Simulation summary

Within r2SCAN+rVV10 shifted to the HSE06 gap, K₃PrY₂Te₆ in C2/m, #12 (remark: 4f levels left out) is found to have a calculated energy difference ΔE (absorption onset minus band gap) of 0.87 eV, a direct absorption onset at α = 10 μm⁻¹ of 2.91 eV, a direct optical absorption coefficient α at λ = 589 nm of 0.00 per μm and a theoretical maximum power conversion efficiency of a 0.5 μm thick solar cell from direct absorption of 4.8 %.
Within r2SCAN shifted to the HSE06 gap, AgCuF6 in R-3 is found to have a calculated energy difference ΔE (absorption onset minus band gap) of 0.57 eV, a direct absorption onset at α = 10 μm⁻¹ of 3.18 eV, a direct optical absorption coefficient α at λ = 589 nm of 0.00 per μm and a theoretical maximum power conversion efficiency of a 0.5 μm thick solar cell from direct absorption of 2.7 %.
HgGaSBr in P3m1, #156 was studied in r2SCAN+rVV10 shifted to the HSE06 gap, where its calculated energy difference ΔE (absorption onset minus band gap) equals 0.94 eV, its direct absorption onset at α = 10 μm⁻¹ equals 2.66 eV, its direct optical absorption coefficient α at λ = 589 nm equals 0.00 per μm and its theoretical maximum power conversion efficiency of a 0.5 μm thick solar cell from direct absorption equals 8.6 %.
KNpBr₆ in C2/m, #12 was studied in r2SCAN+rVV10 shifted to the HSE06 gap, where its calculated energy difference ΔE (absorption onset minus band gap) equals 0.42 eV, its direct absorption onset at α = 10 μm⁻¹ equals 2.57 eV, its direct optical absorption coefficient α at λ = 589 nm equals 0.27 per μm and its theoretical maximum power conversion efficiency of a 0.5 μm thick solar cell from direct absorption equals 16.9 %.
K₂SeI₆ in I4/m, #87 was studied in r2SCAN+rVV10 shifted to the HSE06 gap, where its calculated energy difference ΔE (absorption onset minus band gap) equals 0.13 eV, its direct absorption onset at α = 10 μm⁻¹ equals 2.08 eV, its direct optical absorption coefficient α at λ = 589 nm equals 11 per μm and its theoretical maximum power conversion efficiency of a 0.5 μm thick solar cell from direct absorption equals 23.0 %.
YAuSnS3 in Pnma was studied in r2SCAN shifted to the HSE06 gap, where its calculated energy difference ΔE (absorption onset minus band gap) equals 0.92 eV, its direct absorption onset at α = 10 μm⁻¹ equals 2.06 eV, its direct optical absorption coefficient α at λ = 589 nm equals 12 per μm and its theoretical maximum power conversion efficiency of a 0.5 μm thick solar cell from direct absorption equals 10.5 %.
Within r2SCAN+U shifted to the HSE06 gap, manganese(II) metavanadate in C2/m, #12 is found to have a calculated energy difference ΔE (absorption onset minus band gap) of 0.04 eV, a direct optical absorption coefficient α at λ = 589 nm of 0.00 per μm and a theoretical maximum power conversion efficiency of a 0.5 μm thick solar cell from direct absorption of 10.5 %.